## Rh5ZnAl4 (P4/mmm)
r2SCAN meta-GGA results
E above hull: 4 meV per atom
cohesive energy (E$_{coh}$): 5.37 eV per atom
DOS(E$_{F}$): 0.16 per eV per atom
band-structure Sommerfeld coefficient γ$_{band}$: 3.9 mJ/(mol K²)
ρ: 8.65 g/cc

## Ca$_{3}$Mg$_{2}$Al$_{4}$ intermetallic (C2/m)
r2SCAN meta-GGA results
E above hull: 78 meV per atom
cohesive energy (E$_{coh}$): 2.88 eV per atom
DOS(E$_{F}$): 0.33 per eV per atom
band-structure Sommerfeld coefficient γ$_{band}$: 7.02 mJ/(mol K²)
ρ: 2.11 g/cc

## nickel tin silicide (Ni$_{6}$Sn$_{2}$Si) (P$\bar{6}$2m)
r2SCAN meta-GGA results
E above hull: 86 meV per atom
cohesive energy (E$_{coh}$): 4.57 eV per atom
DOS(E$_{F}$): 0.26 per eV per atom
band-structure Sommerfeld coefficient γ$_{band}$: 5.49 mJ/(mol K²)
ρ: 8.67 g/cc
heat of formation with spin-orbit effects included: -0.227 eV per atom

## yttrium silver indium oxide (Y$_{4}$AgInO) (Cmcm)
r2SCAN meta-GGA results
E above hull: 86 meV per atom
cohesive energy (E$_{coh}$): 4.65 eV per atom
DOS(E$_{F}$): 0.19 per eV per atom
band-structure Sommerfeld coefficient γ$_{band}$: 3.22 mJ/(mol K²)
ρ: 5.83 g/cc